First-principles data

Q: What does DFT (r2SCAN) give for InAlS3 (Cmc21)?
A: The refractive index for polarisation parallel to the a-axis is 2.468, the n (E ∥ b) is 2.226 and the refractive index for light polarized along the c axis is 2.633.

Q: What does DD-r2SCANH give for monoclinic PbZnCd₂SSe₃ (Pm, no. 6)?
A: The calculated energy gap is 2.18 eV.

Q: What does hybrid DFT (HSE06) give for Heusler MgPd₂Sb?
A: The density of electronic states g(E) within roughly 0.2 eV on either side of the Fermi level is 0.239 states/eV per atom and the average Fermi velocity is 10.86 10⁵ m/s.

Task: estimate the hybrid DFT (HSE06) result for orthorhombic hexacarbonylchromium(0) (CrC₆O₆) (Pnma, no. 62).
Answer: calculated energy gap 5.00 eV

Q: What does DFT (r2SCAN) give for trigonal K₃H₂Br (P-3m1, no. 164) (remark: without LO-TO splitting)?
A: The highest Γ-point phonon frequency is 715 cm⁻¹.

Task: estimate the r2SCAN with HSE06 band edges result for O vacancy in PbZrO3 (Amm2) (site 4e at 0.5 0.23 0.15, in the growth that favours it most) (remark: further charges may be stable; By its imaginary polar vibration the perfect crystal would distort at 0 K, and these numbers are for the undistorted form).
Answer: defect formation energy with E_F halfway between the VBM and CBM 0.61 eV

Task: estimate the DFT (r2SCAN) result for trigonal CdBeZn₂S₄ (P3m1, no. 156).
Answer: lowest optical-branch frequency at the BZ center (negative for an imaginary mode) 43.84 cm⁻¹

Q: What does r2SCAN+SOC give for electrons in the conduction band of monoclinic Cs₂PaF₇ (C2/c, no. 15) (remark: The electrons are so heavy that they may hop rather than move in bands, which the calculation assumes)?
A: The (PF/τ)_max (300 K) is 0.26 ×10¹⁰ W/(m K² s), the (PF/τ)_max (600 K) is 0.39 ×10¹⁰ W/(m K² s) and the (PF/τ)_max (900 K) is 0.43 ×10¹⁰ W/(m K² s).

Q: What does DFT-LDA give for a neutral vacancy on the As sublattice in monoclinic Al₆P₄AsSb (Pm, no. 6) (48-atom cell) (remark: doubtful: the moment doesn't fit the electron count, so bands are partly filled on this k-mesh)?
A: The calculated largest spacing between adjacent energy levels near the Fermi level is 0.221 eV and the calculated HOMO-LUMO gap is 0.000 eV.

Task: estimate the DFT (r2SCAN) result for LaCoCuGa2 (P4/nmm).
Answer: calculated energy gap 0.00 eV

Q: What does r2SCAN+U give for orthorhombic Ca₂VO₃ (Immm, no. 71) (at 600 K)?
A: The force from third-order IFCs as % of that from second-order IFCs at classical thermal displacements is 22, the percent of heat-carrying phonon scattering due to four-phonon processes is 16 and the tunnelling contribution as a percentage of thermal conductivity is 4.

Q: What does r2SCAN+rVV10 give for monoclinic (C₂H₅N₄)(NO₃) (Cc, no. 9)?
A: The nearest-neighbour H–N distance is 1.02 angstrom, the nearest-neighbour C–H distance is 1.08 angstrom, the nearest-neighbour O–N distance is 1.24 angstrom and the nearest-neighbour C–N distance is 1.31 angstrom.